Computed values

Q: What does PET-OMat-S (machine-learned potential) give for V₄SnN₂O (space group P6̄m2, No. 187)?
A: The C11 is 238.5 GPa, the C12 is 171.3 GPa, the C13 is 298.2 GPa, the C33 is 12.64 GPa and the C44 is 71.63 GPa.

Q: What does PET-MAD-S 1.6 (machine-learned potential) give for Au₃In₃BiSb₂ (space group P3m1, No. 156)?
A: The C11 is 80.00 GPa, the C12 is 59.68 GPa, the C13 is 63.38 GPa, the C33 is 81.96 GPa and the C44 is 6.11 GPa.